SevenNet-l3i5 (machine-learned potential) gives VNiSi (Pnma) a volume of the unit cell (12 atoms) of 146.6 Å³.
DFT (r2SCAN) predicts that Ca2 Hf3 O8 (C2/m, No. 12) has a unit-cell volume (26 atoms) of 366.1 Å³ and a volume per atom of 14.08 Å³.
HSEsol gives Ag4 In4 Li1 Te16 Zn7 (I-4, No. 82) a unit cell volume (Z = 2) of 1936 Å³.
DFT (r2SCAN) gives Mn1 S4 Zr2 (Fd-3m, No. 227) a unit-cell volume (56 atoms) of 1183 Å³ and a volume per atom of 21.12 Å³.
DFT-PBEsol gives Ag1 Cu2 Ni2 (I4mm, No. 107) a volume of the unit cell of 120.3 Å³, a number of atoms in the cell of 10 and a volume per atom of 12.03 Å³.
r2SCAN+U predicts that trirutile Fe₂TeO₆ has a cell volume of 194.6 Å³, a number of formula units Z of 2 and a volume per atom of 10.81 Å³.
r2SCAN+rVV10 predicts that Mn1 Ni6 V1 (P4/mmm, No. 123) has a unit cell volume (Z = 1) of 87.28 Å³ and a volume per atom of 10.91 Å³.
hybrid DFT (HSE06) gives chalcopyrite AgAlS₂ a unit-cell volume (Z = 4) of 341.5 Å³ and a volume per atom of 21.34 Å³.
r2SCAN+rVV10 predicts that Ac1 Li2 Pu1 Se4 (P2/m, No. 10) has a cell volume V (Z = 1) of 206.6 Å³.
DFT (LDA) gives InAlP2 (I-42d) a cell volume V of 358.1 Å³, a number of formula units Z of 4 and a volume per atom of 22.38 Å³.
MACE-MPA-0 (machine-learned potential) predicts that LiAuHg4In2S8 (Pm) has a conventional cell volume of 415.9 Å³ and a number of formula units Z of 1.
DFT-PBEsol predicts that Ag1 Cu1 In8 Ni2 (P422, No. 89) has a unit cell volume of 230.6 Å³ and a number of atoms in the cell of 12.